Within r²SCAN, Ag1 Au1 Ca2 Pb4 (#115) is found to have a cell volume (Z = 1) of 211.7 Å³.

Within r²SCAN, Cd1 La1 O3 Rb1 (#11) is found to have a volume of the conventional unit cell of 238.3 Å³ and a number of atoms in the cell of 12.

Within r²SCAN, Ag2 Al9 Y3 (#71) is found to have a cell volume V of 539.6 Å³ and a number of formula units Z of 2.

Within MACE-MPA-0 (machine-learned potential), N2 Te1 Zr2 (#164) is found to have a cell volume of 84.49 Å³ and a number of atoms in the cell of 5.

Ga2 Ta1 Te5 (#2) was studied in r²SCAN+rVV10, where its unit cell volume (Z = 4) equals 983.4 Å³ and its volume per atom equals 30.73 Å³.

Within r²SCAN+rVV10, Br3 Cs1 Mn1 (#194) is found to have a unit cell volume of 315.7 Å³ and a number of atoms in the cell of 10.

Within LDA, O4 Si1 Sn1 (#109) is found to have a unit-cell volume of 234.6 Å³ and a number of formula units Z of 4.

ordered Si₀.₅Sn₀.₅ (#164) was studied in MS2, where its volume of the unit cell (12 atoms) equals 322.1 Å³.

Within MACE-MPA-0 (machine-learned potential), MgZrIrCo (P42/mmc) is found to have a volume of the unit cell of 126.4 Å³ and a number of atoms in the cell of 8.

Within MACE-MPA-0 (machine-learned potential), ordered Sn₀.₀₅Ge₀.₀₅Si₀.₉ (#8) is found to have a unit cell volume (40 atoms) of 850.5 Å³ and a volume per atom of 21.26 Å³.

La3NiAl3Ge2 (P-62m) was studied in PBEsol, where its unit-cell volume (Z = 1) equals 193.4 Å³.

Within PET-OMAD-S (machine-learned potential), Al1 As3 Ga4 P2 (#160) is found to have a unit cell volume (hexagonal axes, 30 atoms) of 650.9 Å³.

Al1 As1 Cl1 Cu1 (#160) was studied in vdW-DF-cx, where its unit cell volume (hexagonal axes, Z = 3) equals 263.8 Å³.

BaB2S4 (Cccm) was studied in r²SCAN, where its volume of the unit cell (Z = 4) equals 604.5 Å³.

Within PBE, Co1 Cs1 S3 Tm1 (#63) is found to have a unit cell volume (24 atoms) of 637.2 Å³ and a volume per atom of 26.55 Å³.

Within r²SCAN, Heusler Co₂TiAl (#225) is found to have a unit cell volume of 197.1 Å³, a number of atoms in the cell of 16 and a volume per atom of 12.32 Å³.

Within r²SCAN, Ca1 La2 Zn9 (#166) is found to have a unit cell volume (hexagonal axes) of 689.8 Å³ and a number of atoms in the cell of 36.

C1 O8 Si2 Ti1 (#143) was studied in MACE-MPA-0+D3(BJ) (machine-learned potential), where its cell volume V (12 atoms) equals 180.1 Å³.

Within r²SCAN, Ba2 Mg1 Pd6 (#225) is found to have a unit-cell volume (Z = 4) of 759.2 Å³ and a volume per atom of 21.09 Å³.

Within PBEsol, In3 Lu3 Se1 Te5 (#8) (remark: doubtful: it relaxed to a cell whose proportions differ from the given one's by over 8%) is found to have a unit cell volume (24 atoms) of 729.1 Å³.

Ag2 Cu1 In2 Ni1 (#156) was studied in SOGGA, where its volume of the unit cell equals 95.23 Å³ and its number of atoms in the cell equals 6.

Within optB88-vdW, CuRh3 (I4/mmm) is found to have a unit-cell volume of 108.8 Å³, a number of atoms in the cell of 8 and a volume per atom of 13.60 Å³.

Ca2FeO3Br (P4/nmm) was studied in r²SCAN+U+rVV10, where its unit cell volume (14 atoms) equals 215.5 Å³.

Mg1 O2 Zn1 (#123) was studied in RPBE, where its unit-cell volume equals 41.10 Å³ and its number of formula units Z equals 1.